Computed values

1. COS (R3m, No. 160): MACE-MPA-0+D3(BJ) (machine-learned potential) unit-cell volume (hexagonal axes, 9 atoms) 209.2 Å³
2. V5CoSi2 (P-4m2, No. 115): r2SCAN cell volume (Z = 1) 98.14 Å³
3. BaMgPF (P4/nmm, No. 129): PET-OMAD-S+D3(BJ) (machine-learned potential) unit cell volume 166.8 Å³, number of atoms in the cell 8
4. AuNiBi2 (P-3m1, No. 164): PBEsol volume of the unit cell 87.69 Å³, number of formula units Z 1, volume per atom 21.92 Å³
5. CSi3 (P3m1): HISS unit cell volume (12 atoms) 174.6 Å³
6. Al2O(CN2)2 (P63/mmc, No. 194): r2SCAN unit-cell volume 181.3 Å³, number of atoms in the cell 18, volume per atom 10.07 Å³
7. Ni3Si (Pm-3m): vdW-DF-cx cell volume V 41.63 Å³, number of formula units Z 1
8. GdAgGe (P-62m, No. 189): PBEsol unit cell volume (9 atoms) 183.1 Å³
9. CrTaF6 (Fm-3m, No. 225): r2SCAN unit cell volume (Z = 4) 568.0 Å³
10. HfW2N (Cmmm, No. 65): LDA cell volume 112.4 Å³, number of atoms in the cell 8
11. CaMgNH (I-4m2): WC cell volume V (16 atoms) 211.5 Å³, volume per atom 13.22 Å³
12. Sr2HgSn (Fm-3m, No. 225): PET-OMAD-S (machine-learned potential) cell volume V (16 atoms) 499.7 Å³
13. YTiZr6 (P-6m2): r2SCAN volume of the unit cell (Z = 1) 188.6 Å³
14. tetrahedrite Cu12Sb4S13: vdW-DF2 unit cell volume 1255 Å³, number of atoms in the cell 58, volume per atom 21.64 Å³
15. VCo2B4 (Immm): r2SCAN conventional cell volume (14 atoms) 107.4 Å³, volume per atom 7.670 Å³
16. CoV2O5F2 (C2/m, No. 12): r2SCAN+U unit cell volume 229.4 Å³, number of atoms in the cell 20
17. Rb3KMg2Pb2 (Pm, No. 6): AM05 volume of the conventional unit cell 340.4 Å³, number of formula units Z 1, volume per atom 42.56 Å³
18. InGaAlSbP4 (Pm, No. 6): PBEsol volume of the unit cell 182.0 Å³, number of atoms in the cell 8
19. PbYbF6 (C2/m, No. 12): r2SCAN unit cell volume 625.6 Å³, number of atoms in the cell 32
20. Sc2Cu2Sn (Cmmm, No. 65): r2SCAN unit cell volume (10 atoms) 181.7 Å³
21. TaTi2PdSi4 (Pmmm, No. 47): PET-OMat-S (machine-learned potential) unit cell volume (8 atoms) 119.8 Å³
22. Ti2Mo2CN (Imm2, No. 44): PBEsol unit cell volume 148.2 Å³, number of atoms in the cell 12, volume per atom 12.35 Å³
23. beta-GaS: PBE+D3(BJ) unit cell volume 171.8 Å³, number of formula units Z 4
24. K3RbMgAs2 (R3m, No. 160): PBEsol cell volume V (hexagonal axes, Z = 3) 819.1 Å³, volume per atom 39.01 Å³
25. Zn2Ge2AsP3 (C2): MACE-MPA-0 (machine-learned potential) unit cell volume 339.3 Å³, number of formula units Z 2, volume per atom 21.21 Å³
26. FeRu6Al5 (Cmmm): r2SCAN cell volume V 316.1 Å³, number of formula units Z 2, volume per atom 13.17 Å³
27. TiBiLa2O6 (R3, No. 146): PBEsol volume of the unit cell (hexagonal axes, 30 atoms) 470.9 Å³, volume per atom 15.70 Å³
28. WGa2SbO8 (Cmmm, No. 65): PBEsol unit cell volume (Z = 2) 262.4 Å³, volume per atom 10.93 Å³
29. Rb4PtPdC4 (P-3m1, No. 164): PET-MAD-S 1.6 (machine-learned potential) cell volume V (10 atoms) 259.4 Å³
30. Ir3AgCu4Al8 (Cm, No. 8): PBE cell volume V 485.4 Å³, number of formula units Z 2, volume per atom 15.17 Å³
31. MgMnF4 (C2/c): PBEsol unit cell volume 274.4 Å³, number of atoms in the cell 24
32. Mg4NiRh (Cmmm): HISS conventional cell volume 201.9 Å³, number of atoms in the cell 12, volume per atom 16.82 Å³